Computed values

Co2MnSi in P4/mmm
functional: GGA-PBEsol
ρ (I ∥ a) at 300 K: 6.1 micro-ohm cm
resistivity parallel to c at 300 K: 11 micro-ohm cm
experiment: Co2MnSi (full-Heusler, Fm-3m): resistivity 21.7 μΩ cm (300 K, given as conductivity)

PtSnSi in R-3m
functional: r²SCAN
ρ (I ∥ a) at 300 K: 14 micro-ohm cm
resistivity parallel to c at 300 K: 28 micro-ohm cm